manganese ruthenium arsenide (MnRuAs4) (space group P2/m) was studied in r²SCAN, where its volume of the unit cell equals 103.3 Å³ and its number of atoms in the cell equals 6. ReSTe (space group F-43m) was studied in HSE, where its conventional cell volume equals 1022 Å³ and its number of atoms in the cell equals 48. Within r²SCAN+rVV10, indium bismuth antimonide (In4Bi3Sb) (space group I-42m) is found to have a volume of the conventional unit cell of 592.2 Å³ and a number of atoms in the cell of 16. ordered Hf0.75Ti0.25Se2 (space group P2/m) was studied in optB88-vdW, where its unit-cell volume equals 300.2 Å³ and its number of atoms in the cell equals 12. Sc2NiCu (space group Fm-3m) was studied in r²SCAN, where its unit cell volume (Z = 4) equals 259.8 Å³. Within r²SCAN+D3, benitoite-type BaTiSi3O9 is found to have a unit-cell volume (28 atoms) of 372.4 Å³. In2AsP (space group P-4m2) was studied in GGA-PBE, where its cell volume V equals 112.0 Å³ and its number of formula units Z equals 1. Within PET-MAD-S 1.6 (machine-learned potential), Li2Ba2SbBi (space group P-6m2) is found to have a unit cell volume of 196.9 Å³ and a number of formula units Z of 1. magnesium chromium oxide (Mg3Cr2O9) (space group P2_1/m) was studied in r²SCAN, where its unit cell volume equals 385.8 Å³ and its number of formula units Z equals 2. Within GGA-PBE, copper sulfide (CuS) (space group Fm-3m) is found to have a unit-cell volume of 117.6 Å³ and a number of atoms in the cell of 8. LaCrOSe2 (space group C2/m) was studied in r²SCAN, where its unit-cell volume (Z = 4) equals 383.2 Å³. Within r²SCAN, K2CdThTe3S (space group Pm) is found to have a volume of the unit cell of 289.5 Å³, a number of atoms in the cell of 8 and a volume per atom of 36.19 Å³. Within r²SCAN, ilmenite ZnSnO3 is found to have a volume of the unit cell (hexagonal axes, 30 atoms) of 343.7 Å³. Within BEEF-vdW, ordered In0.6Al0.4As0.2Sb0.8 (space group R3m) is found to have a unit cell volume (hexagonal axes, 30 atoms) of 992.7 Å³. intermetallic Nb5CdGa3 (space group P6_3/mcm) was studied in r²SCAN+rVV10, where its unit cell volume equals 305.1 Å³ and its number of atoms in the cell equals 18. Within r²SCAN, Zr2CN (space group Pnnm) is found to have a unit cell volume (8 atoms) of 100.6 Å³. intermetallic YPdAuSn (space group F-43m) was studied in r²SCAN, where its cell volume V (Z = 4) equals 323.8 Å³. Within GGA-PBE, ZnSiN2 (space group P3m1) is found to have a cell volume V of 43.10 Å³ and a number of atoms in the cell of 4. aluminum gallium phosphide (AlGaP2) (space group P-4m2) was studied in GFN1-xTB (tight binding), where its cell volume V equals 87.69 Å³ and its number of formula units Z equals 1. TiTaSiGe (space group Pmmm) was studied in GGA-PBE, where its unit cell volume equals 127.6 Å³ and its number of formula units Z equals 2. Within revTPSS, intermetallic Ir2GaAl (space group P4/mmm) is found to have a unit cell volume of 54.17 Å³ and a number of formula units Z of 1. Within MACE-MPA-0 (machine-learned potential), intermetallic Cu5NiAl6 (space group P2/m) (remark: doubtful: it relaxed to a cell whose proportions differ from the given one's by over 8%) is found to have a cell volume (12 atoms) of 156.9 Å³. Within SevenNet-0 (machine-learned potential), KVOTe (space group Pmm2) (remark: doubtful: it relaxed to a cell whose proportions differ from the given one's by over 8%) is found to have a unit cell volume of 111.7 Å³, a number of atoms in the cell of 4 and a volume per atom of 27.92 Å³. intermetallic MoRh2Cu (space group I4/mmm) was studied in r²SCAN+rVV10, where its unit cell volume (Z = 2) equals 107.8 Å³. Within GGA-PBEsol, potassium lithium molybdenum chloride (KLiMoCl6) (space group F-43m) is found to have a unit cell volume (Z = 4) of 878.0 Å³. CaCrSi4O10 (space group P4/ncc) was studied in r²SCAN+U, where its volume of the conventional unit cell equals 827.5 Å³, its number of atoms in the cell equals 64 and its volume per atom equals 12.93 Å³. K4Cu2AsSb (space group Amm2) was studied in PET-OMAD-S (machine-learned potential), where its volume of the conventional unit cell equals 469.2 Å³ and its number of formula units Z equals 2. Co4Be3Ge (space group Im-3m) was studied in r²SCAN, where its unit-cell volume equals 149.4 Å³, its number of formula units Z equals 2 and its volume per atom equals 9.340 Å³. Within r²SCAN+SOC, tungsten titanium carbide (W3TiC4) (space group Amm2) is found to have a unit cell volume of 167.3 Å³ and a number of formula units Z of 2. Within GGA-PBE, BiNbSe4 (space group Cm) is found to have a volume of the unit cell (12 atoms) of 339.6 Å³. intermetallic CsKAuBi (space group Ama2) was studied in AM05, where its cell volume (16 atoms) equals 646.0 Å³ and its volume per atom equals 40.38 Å³. Within GGA-PBEsol, barium magnesium oxide (BaMgO2) (space group P3_121) is found to have a unit cell volume of 200.3 Å³ and a number of formula units Z of 3.